First-principles data

The (102) surface of Zn4TeSe3 in I-42m was studied in r2SCAN meta-GGA, where its surface ionization energy equals 5.8 eV.